Simulation summary

1. K2ZnSi2O6 (C2221, No. 20): r²SCAN gap slope with pressure 80.1 meV/GPa, theoretical gap slope with log volume -4.16 eV, theoretical least direct gap slope with log volume -4.15 eV, hydrostatic bulk modulus 52.0 GPa
2. ZnAl2Te3Se (P1): r2SCAN+rVV10 gap slope with pressure 23.3 meV/GPa, theoretical gap slope with log volume -0.91 eV, hydrostatic bulk modulus 38.9 GPa
3. Hf2(CN2)N2 (P-3m1, No. 164): r²SCAN gap slope with pressure 14.6 meV/GPa, theoretical gap slope with log volume -2.61 eV, theoretical least direct gap slope with log volume -2.71 eV, hydrostatic bulk modulus 179 GPa
4. double perovskite Ba2ScSbO6: r²SCAN gap slope with pressure 59.6 meV/GPa, theoretical gap slope with log volume -9.17 eV, theoretical least direct gap slope with log volume -9.22 eV, hydrostatic bulk modulus 154 GPa
5. K2CeYSe4 (potassium cerium yttrium selenide) (P2/m, No. 10): r2SCAN+rVV10 gap slope with pressure -104 meV/GPa, theoretical gap slope with log volume 4.04 eV, theoretical least direct gap slope with log volume 4.04 eV, log moment slope with log volume 0.09, hydrostatic bulk modulus 39.0 GPa
6. C7H14N4O5S (P1, No. 1): r2SCAN+rVV10 gap slope with pressure -28.0 meV/GPa, theoretical gap slope with log volume 0.65 eV, theoretical least direct gap slope with log volume 0.51 eV, hydrostatic bulk modulus 23.2 GPa
7. SrAg2S2 (strontium silver sulfide) (P-3m1, No. 164): r²SCAN gap slope with pressure 23.4 meV/GPa, theoretical gap slope with log volume -1.42 eV, theoretical least direct gap slope with log volume -1.42 eV, hydrostatic bulk modulus 60.7 GPa
8. Nb2MoO8 (niobium molybdenum oxide) (P1, No. 1): r²SCAN gap slope with pressure -16.5 meV/GPa, theoretical gap slope with log volume 2.22 eV, hydrostatic bulk modulus 135 GPa
9. Ba3Sr3Sb2P4 (P-62m, No. 189): r2SCAN+rVV10 gap slope with pressure 0.2 meV/GPa, theoretical gap slope with log volume -0.01 eV, theoretical least direct gap slope with log volume 0.54 eV, hydrostatic bulk modulus 40.8 GPa
10. RhSi3As2 (P1, No. 1): r²SCAN gap slope with pressure 28.3 meV/GPa, theoretical gap slope with log volume -3.17 eV, theoretical least direct gap slope with log volume -2.22 eV, hydrostatic bulk modulus 112 GPa
11. AgIn3Sb2Te2 (P-4m2, No. 115): r2SCAN+rVV10 gap slope with pressure 80.7 meV/GPa, theoretical gap slope with log volume -3.63 eV, theoretical least direct gap slope with log volume -3.63 eV, hydrostatic bulk modulus 45.0 GPa
12. SnSe5 (tin selenide) (C2/m, No. 12): r2SCAN+rVV10 gap slope with pressure -122 meV/GPa, theoretical gap slope with log volume 3.37 eV, theoretical least direct gap slope with log volume 1.37 eV, hydrostatic bulk modulus 27.6 GPa
13. V4O9 (vanadium oxide) (C2/m, No. 12): r2SCAN+U gap slope with pressure -34.4 meV/GPa, theoretical gap slope with log volume 1.56 eV, theoretical least direct gap slope with log volume 2.56 eV, log moment slope with log volume 0.12, hydrostatic bulk modulus 45.5 GPa
14. Ba2Si5N8 (Pmn21, No. 31): r²SCAN gap slope with pressure -1.0 meV/GPa, theoretical gap slope with log volume 0.18 eV, theoretical least direct gap slope with log volume 0.18 eV, hydrostatic bulk modulus 174 GPa
15. BaB4O7 (Pmn21): r²SCAN gap slope with pressure 34.4 meV/GPa, theoretical gap slope with log volume -5.82 eV, theoretical least direct gap slope with log volume -6.66 eV, hydrostatic bulk modulus 169 GPa
16. K3LiPb3O8 (R-3m): r²SCAN gap slope with pressure 51.6 meV/GPa, theoretical gap slope with log volume -3.60 eV, theoretical least direct gap slope with log volume -3.60 eV, hydrostatic bulk modulus 69.9 GPa